DFT (PBEsol) gives Sc4In3N7 (space group R3m) (-4.5% uniaxial strain along [0001], other dimensions held) a uniaxial stress (+ tensile, − compressive) of -18.06 GPa.